We ran LDA (VWN) on Zn3Cd2In2S8 (F222) (-3.6% (001) biaxial strain) and found that its computed minimum direct energy gap is 1.010 eV.

We ran r²SCAN on TiRhAs (Pnma) (remark: may be too low, without LO-TO splitting) and found that its frequency of the highest phonon mode is 309 1/cm.

Experimentally, CeTmS3 (P21/m) has a density of 5.69 g/cm³ (CeTmS3 type, directly measured density). We ran r²SCAN on CeTmS3 (P21/m) (remark: 4f levels left out) and found that its energy above the convex hull is 2 meV per atom, its D_calc is 5.88 g/cc and its total magnetization excluding the 4f moments of thulium is 1 μB per formula unit.

When ClF (P21/c) is calculated with rVV10 (remark: without LO-TO splitting), the highest optical phonon frequency at Γ is 610 1/cm.

When La4Te3S (R-3m) is calculated with r²SCAN+rVV10, the reflectivity for light of wavelength 450 nm is 15 %, the reflectivity for light of wavelength 550 nm is 19 %, the reflectivity for light of wavelength 633 nm is 23 % and the reflectivity for light of wavelength 650 nm is 26 %.

When LaMg5Ga3 (Cmcm) is calculated with r²SCAN, the ρλ along the worst axis is 32.1 ×10⁻¹⁶ Ω m².

When manganese(II) sulfite (R-3) is calculated with r²SCAN+U, the maximum spin moment within an atomic sphere is 4.26 Bohr magnetons.

We ran HSE on the point defect V_{N} in glassy N40O20Si40 (average over sites) (remark: this method failed its lab check in oxides; a learned potential made the glass) and found that its (+1/0) donor level above the valence band is 2.69 eV, its (+1/0) donor level below the conduction band is 2.00 eV, its (0/-1) acceptor level above the valence band is 3.04 eV, its (0/-1) acceptor level below the conduction band is 1.65 eV, its (+1/-1) transition level above the valence band is 2.86 eV and its (+1/-1) transition level below the conduction band is 1.82 eV.

We ran r²SCAN+rVV10 on copper germanium telluride (010) on a platinum diphosphide (100) substrate and found that its shortest distance across the interface is 2.23 Å and its potential step due to the interface dipole is -0.71 eV.

When CsLiY2Te4 (Cmcm) is calculated with r²SCAN+rVV10, the zz component of the Cs electric-field-gradient tensor in its principal axis system is -2.52 ×10²¹ V/m², the Cs quadrupolar asymmetry parameter ηQ is 0.62, the magnitude of the Cs quadrupole coupling constant is 0.209 MHz, the highest Cs NQR frequency is 0.043 MHz, the zz component of the Li electric-field-gradient tensor in its principal axis system is -0.054 ×10²¹ V/m² and the Li quadrupolar asymmetry parameter ηQ is 0.56.

When ZrAu3Zn2 (P-3m1) is calculated with r²SCAN, the ε2^inter(3 eV) is 13 and the ε2^inter(5 eV) is 7.9.

When the point defect V_{C} in MgB2C2 (Cmce) (8f (0, 0.08, 0.77), growth conditions giving the lowest defect formation energy) is calculated with r²SCAN with HSE06 band edges (remark: further charges may be stable), the defect formation energy E^f for a mid-gap Fermi level is 3.42 eV.

When the (0001) facet of Sm6OsO12 (R-3) is calculated with r²SCAN, the surface energy σ is 0.83 J m⁻².

We ran HSE06 + SOC on p-type transport in Sr2Pt3O8 (C2/m) and found that its 300 K Seebeck coefficient when doped to 1e+18 carriers per cubic centimeter is 676 μV K⁻¹, its 300 K Seebeck coefficient when doped to 1e+19 carriers per cubic centimeter is 477 μV K⁻¹, its 300 K Seebeck coefficient when doped to 1e+20 carriers per cubic centimeter is 280 μV K⁻¹ and its 300 K Seebeck coefficient when doped to 1e+21 carriers per cubic centimeter is 98 μV K⁻¹.

We ran r²SCAN on SrAg10Zn2 (Fmmm) and found that its distance between the nearest silver and zinc atoms is 2.68 Å, its NN Ag–Ag separation is 2.69 Å and its distance between the nearest strontium and silver atoms is 3.34 Å.

When the (0 1 0) facet of HfTaWSn (Cmcm) is calculated with GGA-PBEsol, the surface energy σ is 1.08 J m⁻².

When the (1 1 2) facet of Sc3Pt7Si4 (C2/m) is calculated with RPBE, the ΔE_N (RPBE) is 0.05 eV.

We ran r²SCAN+rVV10 on C26H18I2N2Pd (P-1) and found that its effective mass of holes at 7° to the b-axis is 4.0 m0, its hole effective mass at 20° from the normal to the bc plane is 18 m0 and its effective mass of holes at an angle of 11° to [10−1] is 42 m0.

We ran r²SCAN+U shifted to the HSE06 gap on CrVO4 (Imma) and found that its static refractive index n(0) is 2.53, its ion-clamped dielectric constant is 6.38, its index of refraction n for 589 nm light is 2.73, its birefringence Δn at long wavelengths is 0.298, its double refraction for 589 nm light is 0.389 and its lowest photon energy with direct absorption coefficient α_dir ≥ 1 μm⁻¹ is 2.62 eV.

When K5AuO2S (P4/mmm) is calculated with GGA-PBEsol, the softest optical mode frequency at q = 0 (negative if unstable) is 48.96 1/cm, the ⟨ε∞⟩ is 3.140 and the polarization-averaged long-wavelength refractive index is 1.772.

When Be2SnSiP4 (I-4) is calculated with r²SCAN, the density of states effective mass for electrons is 0.37 m0, the effective conduction band density of states (300 K) is 5.7e+18 per cm³, the energy difference between the first and second conduction bands is 0.24 eV, the hole effective mass is 0.35 m0, the hole DOS mass mdh is 0.88 m0 and the valence band effective density of states Nv at room temperature is 2.1e+19 per cm³.

When the (0001) facet of Mn3Ir (P63/mmc) is calculated with r²SCAN, the vacuum work function is 4.56 eV.

When ThGeTe (I4/mmm) is calculated with r²SCAN+rVV10, the mean Th Bader volume is 22.6 Å³, the mean Ge Bader volume is 24.5 Å³ and the mean Te Bader volume is 34.1 Å³.

When WS2 (P-6m2) is calculated with r²SCAN and r²SCAN+rVV10 (remark: signs depend on the cell's orientation), the Pockels coefficient r22 is -0.17 pm/V.